Computed values

orthorhombic ScAlN$_2$ (110) [wurtzite (10-10)]/cubic AlP (110) by r2SCAN+rVV10 -> work of separation W$_{sep}$ 1.41 J/m2, minimum interfacial distance 1.75 angstrom, interface dipole -2.23 eV
Ca$_2$Cu$_3$PdSb$_4$ [P$\bar{4}$m2, #115] by DFT (r2SCAN) -> interband contribution to ε$_2$ at 0.5 eV 74, interband contribution to ε$_2$ at 0.75 eV 43, interband contribution to ε$_2$ at 1 eV 27, interband contribution to ε$_2$ at 1.25 eV 10, interband contribution to ε$_2$ at 1.5 eV 5.8, interband contribution to ε$_2$ at 2 eV 7.7
Rb$_2$Se [Pnma, #62] by r2SCAN+rVV10 -> average electron effective mass 0.29 m0
cubic Fe (100)/cubic NaCl (100) by r2SCAN+rVV10 (remark: this method failed a lab check: work of separation) -> work of separation W$_{sep}$ 0.358 J/m2